Simulation summary

| Formula | Space group | Functional | Result |
|---|---|---|---|
| ZnIr₂Co | R3m | DFT-r2SCAN | magnetic moment at the Co site 2.13 μ_B |
| C₈H₁₄CuN₄O₈ | P2₁/c | r2SCAN+rVV10 | magnetic moment at the Cu site 0.70 μ_B |
| Zn₂Ni₉La | P4/mbm | DFT-r2SCAN | magnetic moment at the La site -0.08 μ_B |
| CrNb₂B₂ | P4/mbm | DFT-r2SCAN | magnetic moment at the Nb site -0.06 μ_B; magnetic moment at the Cr site 0.34 μ_B |
| PtNi₁₄Co | Amm2 | DFT-r2SCAN | magnetic moment at the Co site 2.04 μ_B; magnetic moment at the Pt site 0.36 μ_B |
| PuLiKBr₅ | C2/c | r2SCAN+rVV10 | magnetic moment at the Pu site 4.80 μ_B |
| CoMn5O12 | C2/m | r2SCAN+U+rVV10 | magnetic moment at the Co site 1.19 μ_B |
| ytterbium orthoniobate | C2/c | DFT-r2SCAN | magnetic moment at the Yb site 0.94 μ_B |
| PuSc₂Na₃Se₆ | C2/m | DFT-r2SCAN | magnetic moment at the Pu site 4.79 μ_B |
| GaNi₂Ba₂ | R-3m | r2SCAN+rVV10 | magnetic moment at the Ba site 0.06 μ_B; magnetic moment at the Ni site 0.07 μ_B |
| Pt₆Ir₂Rh | Fmmm | DFT-r2SCAN | magnetic moment at the Rh site 0.82 μ_B; magnetic moment at the Ir site 0.56 μ_B |
| NpTlRb₂Cl₆ | P2₁/c | r2SCAN+U | magnetic moment at the Np site 3.70 μ_B |
| GaCr₄C₂P | P-6m2 | DFT-r2SCAN | magnetic moment at the Ga site 0.09 μ_B; magnetic moment at the P site -0.12 μ_B |
| PuRb₂CsF₆ | P2₁/c | r2SCAN+U | magnetic moment at the Pu site 4.37 μ_B |
| ULi₂K₂S₄ | C2/m | DFT-r2SCAN | magnetic moment at the U site 1.92 μ_B |
| InGaPaCl6 | P-31c | r2SCAN+rVV10 | magnetic moment at the Pa site 0.93 μ_B |
| Cu₄MnMg | F-43m | DFT-r2SCAN | magnetic moment at the Mg site -0.06 μ_B; magnetic moment at the Mn site 4.20 μ_B; magnetic moment at the Cu site 0.03 μ_B |
| Zn₂NiTi₃ | P4/mmm | DFT-r2SCAN | magnetic moment at the Ni site 0.58 μ_B |
| Fe₇Ti₄Ge₆ | Im-3m | DFT-r2SCAN | magnetic moment at the Ti site -0.10 μ_B; magnetic moment at the Ge site -0.02 μ_B |
| CuCo₂Fe₃P₆O₂₄ | P1 | r2SCAN+U | magnetic moment at the Cu site -1.07 μ_B |
| cadmium selenochromite spinel | - | DFT-r2SCAN | magnetic moment at the Cr site 2.96 μ_B; magnetic moment at the Se site -0.10 μ_B |
| Mn7GeN2 | P4/mmm | DFT-r2SCAN | magnetic moment at the Ge site -0.04 μ_B; magnetic moment at the N site -0.03 μ_B |
| La2Ni3RhGe4 | P-4m2 | DFT-r2SCAN | magnetic moment at the Rh site 0.20 μ_B |
| MnSrRbBr₅ | C2/c | r2SCAN+U+rVV10 | magnetic moment at the Mn site 4.44 μ_B |